Compound	Space group	Method	Result
La4Pd2Zn2BC	I4/mmm	MACE-MPA-0 (machine-learned potential)	cell volume V (20 atoms) 461.0 Å³
Co2Fe2Ni3	No. 8	EAM (force field)	volume of the conventional unit cell (14 atoms) 156.3 Å³
Hf2Nb2CN2	No. 44	BEEF-vdW	unit cell volume 181.4 Å³; number of formula units Z 2
Ba2RuCuN	No. 123	HSEsol	cell volume 119.1 Å³; number of formula units Z 1
double perovskite Ba2NiMoO6	No. 225	MACE-MPA-0 (machine-learned potential)	unit-cell volume 549.3 Å³; number of formula units Z 4
Rb2CaMgSb2	No. 11	r²SCAN	conventional cell volume (Z = 2) 451.8 Å³
Zr5Sb4	No. 193	r²SCAN	volume of the conventional unit cell (Z = 2) 401.0 Å³; volume per atom 22.28 Å³
CoPd	No. 166	EAM (force field)	unit cell volume (hexagonal axes, Z = 3) 79.26 Å³; volume per atom 13.21 Å³
CsSF5	No. 11	r²SCAN	unit cell volume (Z = 2) 261.4 Å³
KSnCl3	Pnma	r2SCAN+rVV10	volume of the conventional unit cell 594.0 Å³; number of atoms in the cell 20; volume per atom 29.70 Å³
Pb2Zn3S2Te3	R3m	PBE0+SOC	cell volume (hexagonal axes) 932.4 Å³; number of atoms in the cell 30
YPd2Zn	No. 225	PBEsol	conventional cell volume 276.1 Å³; number of atoms in the cell 16; volume per atom 17.26 Å³
Ta2NbRu2Cu	No. 99	r²SCAN	unit cell volume 93.45 Å³; number of formula units Z 1
LiScAuIn	F-43m	LDA	conventional cell volume 272.0 Å³; number of atoms in the cell 16; volume per atom 17.00 Å³
vanadium(IV) carbide	No. 187	r²SCAN	volume of the conventional unit cell (Z = 1) 18.52 Å³
GaAl4BAs6	P3m1	LAK	cell volume V 265.2 Å³; number of formula units Z 1